Computed values

Q: What does r2SCAN+rVV10 give for In$_{2}$Sr$_{3}$O$_{5}$Br$_{2}$(001) surface (I4/mmm)?
A: The surface semilocal ionisation energy is 6.11 eV and the surface semilocal electron affinity is 3.68 eV.

Task: estimate the r2SCAN+rVV10 result for a (001)-oriented surface of cesium lutetium oxide (CsLuO$_{2}$) (P2$_{1}$/m).
Answer: surface semilocal ionisation energy 1.54 eV and surface semilocal electron affinity -0.81 eV

Task: estimate the r2SCAN+rVV10 result for the (01-12) surface of delafossite AgInO2 (R-3m).
Answer: surface semilocal ionisation energy 5.63 eV and surface semilocal electron affinity 4.99 eV

Q: What does r2SCAN+rVV10 give for Nb$_{6}$Mo$_{3}$O$_{38}$Se$_{6}$(001) surface (C2)?
A: The surface semilocal ionisation energy is 9.01 eV and the surface semilocal electron affinity is 6.14 eV.

Task: estimate the r2SCAN+rVV10 result for a (001)-oriented surface of palladium gold titanium oxide (PdAu$_{2}$TiO$_{6}$) (C2/m).
Answer: surface semilocal ionisation energy 6.86 eV and surface semilocal electron affinity 5.49 eV

Task: estimate the r2SCAN+rVV10 result for the (010) surface of Pb(AsF6)F3 (C2/c).
Answer: surface semilocal ionisation energy 10.89 eV and surface semilocal electron affinity 9.65 eV

Q: What does r2SCAN+rVV10 give for the (001) surface of Tl2Ag2SiS4 (Ibam)?
A: The surface semilocal ionisation energy is 4.51 eV and the surface semilocal electron affinity is 2.71 eV.

Q: What does r2SCAN+rVV10 give for the (001) surface of UO2(SO4) (P21/c)?
A: The surface semilocal ionisation energy is 8.55 eV and the surface semilocal electron affinity is 6.01 eV.

Q: What does r2SCAN+rVV10 give for a (10-10)-oriented surface of lithium lead fluoride (Li$_{2}$PbF$_{6}$) (P-31m)?
A: The surface semilocal ionisation energy is 9.36 eV and the surface semilocal electron affinity is 5.49 eV.

Task: estimate the r2SCAN+rVV10 result for Al$_{2}$TlPS$_{2}$(001) surface (P-4m2).
Answer: surface semilocal ionisation energy 4.27 eV and surface semilocal electron affinity 2.37 eV

Task: estimate the r2SCAN+rVV10 result for a (0001)-oriented surface of potassium sodium phosphide (K$_{2}$NaP) (P6$_{3}$/mmc).
Answer: surface semilocal ionisation energy 2.02 eV and surface semilocal electron affinity 1.20 eV

Task: estimate the r2SCAN+rVV10 result for a (010)-oriented surface of lithium osmium oxide (Li$_{4}$OsO$_{6}$) (C2/m).
Answer: surface semilocal ionisation energy 6.46 eV and surface semilocal electron affinity 5.18 eV